DFT results

## α-GeSe (Pnma)
r²SCAN+rVV10 and r²SCAN results
Froehlich coupling parameter of the electron polaron: 0.405
electron polaron stabilization energy: 10 meV
e⁻ polaron eff. mass: 0.29 m_e
Frohlich coupling strength for holes: 0.688
h⁺ polaron binding energy: 18 meV
h⁺ polaron eff. mass: 1.3 m_e

## O3-NaCoO2
r²SCAN+U results
Froehlich coupling parameter of the electron polaron: 1.30
electron polaron stabilization energy: 93 meV
e⁻ polaron eff. mass: 1.6 m_e
Frohlich coupling strength for holes: 2.07
h⁺ polaron binding energy: 150 meV
h⁺ polaron eff. mass: 4.9 m_e

## hexagonal CsNdO2 (P63/mmc)
DFT-r2SCAN results
Froehlich coupling parameter of the electron polaron: 2.44
electron polaron stabilization energy: 134 meV
e⁻ polaron eff. mass: 0.89 m_e
mean energy of the longitudinal polar phonons: 53 meV

## monoclinic Ca2YSbO6 (Pc)
DFT-r2SCAN results
Froehlich coupling parameter of the electron polaron: 2.62
electron polaron stabilization energy: 150 meV
e⁻ polaron eff. mass: 0.87 m_e
mean energy of the longitudinal polar phonons: 55 meV

## rhombohedral ordered Ba0.8Ca0.2Te (R-3m)
r²SCAN+rVV10 and r²SCAN results
Froehlich coupling parameter of the electron polaron: 1.59
electron polaron stabilization energy: 31 meV
e⁻ polaron eff. mass: 0.52 m_e
Frohlich coupling strength for holes: 1.80
h⁺ polaron binding energy: 35 meV
h⁺ polaron eff. mass: 0.73 m_e

## rhombohedral ZnBeS2 (R3m)
DFT-r2SCAN results
Froehlich coupling parameter of the electron polaron: 0.710
electron polaron stabilization energy: 40 meV
e⁻ polaron eff. mass: 0.46 m_e
Frohlich coupling strength for holes: 0.933
h⁺ polaron binding energy: 53 meV
h⁺ polaron eff. mass: 0.82 m_e

## monoclinic Cu2ZnSiTeS3 (Cm)
DFT-r2SCAN results
Froehlich coupling parameter of the electron polaron: 0.308
electron polaron stabilization energy: 11 meV
e⁻ polaron eff. mass: 0.25 m_e
mean energy of the longitudinal polar phonons: 35 meV

## 4H-SnSe2
r²SCAN+rVV10 and r²SCAN results
Froehlich coupling parameter of the electron polaron: 0.579
electron polaron stabilization energy: 15 meV
e⁻ polaron eff. mass: 0.33 m_e
mean energy of the longitudinal polar phonons: 25 meV